compound  space group  case  method  remark  result
cubic SnPu  Fm3̄m, cubic  -  r2SCAN  not the ground state  magnetic moment per atom 2.71 Bohr magnetons per atom
Ba4SiP4  P-43n  neutral P vacancy, site 24i at 0.1 0.35 0.61, P-rich  r2SCAN+rVV10  -  ΔEf 2.94 eV